First-principles data

BiSbTe3 (space group P2/m), Cr on Bi's site | r2SCAN+rVV10 with HSE06 band edges | trap level Et − Ev (-1/0): 0.51 eV | trap depth Ec − Et (-1/0): 0.12 eV
Hg2GeSiAs4 (space group I-4), vacant Hg site, direct coordinates 0 0.5 0.25, Wyckoff symbol 2c | HSE06 | trap level Et − Ev (-1/0): 0.04 eV | trap depth Ec − Et (-1/0): 0.05 eV
zircon-type hafnium orthosilicate, pair made of Si-site Al and Hf-site Y | r²SCAN (remark: the host may rearrange around Al_Si–Y_Hf(+1)) | trap level Et − Ev (-1/+1): -0.38 eV
t-zirconium oxide, Zr-site Ca | r2SCAN with HSE06 band edges (remark: further charges may be stable) | trap level Et − Ev (-2/0): 1.29 eV | trap depth Ec − Et (-2/0): 4.42 eV